Computed values

## tetragonal LiCdPTe₄ (space group I-4)
HSE06 results
lowest zone-centre optic mode frequency (negative when imaginary): 27.83 cm⁻¹

## tetragonal lanthanum oxyfluoride, nitrogen-for-oxygen substitution (N_O)
r2SCAN with HSE06 band edges results
photoluminescence linewidth at room temperature for recombination of a conduction-band electron with the defect in charge state 0: 0.62 eV

## A15 tungsten, -0.5% uniaxial deformation along [110]
MACE-MPA-0 (machine-learned potential) results
remark: without LO-TO splitting
highest Γ-point phonon frequency: 187 cm⁻¹

## orthorhombic KRhNpS₃ (space group Cmcm)
r2SCAN results
maximum spin moment within an atomic sphere: 3.07 μB

## simple cubic antimony (1 0 0), Sb-terminated, with Sb beneath
r2SCAN+rVV10 results
isotropic part of the surface stress tensor (positive for tension): -0.3 N/m

## orthorhombic K₂Li₂TiSe₄ (space group C222), in the K₂Li₂TiTe₄ lattice
SCAN+rVV10 results
calculated direct gap Eg,dir: 2.290 eV

## monoclinic MgHg₂Se₃ (space group Cc)
HSE06 results
calculated direct gap Eg^dir: 1.00 eV
calculated SOC-corrected band gap: 0.89 eV
theoretical density: 6.46 g cm⁻³
E_hull (compound itself excluded from the hull): 10 meV per atom

## orthorhombic AgYAl₄ (space group Immm)
HSEsol+SOC results
near-Fermi-level density of states (DOS, window half-width ≈ 0.2 eV): 0.350 states/eV per atom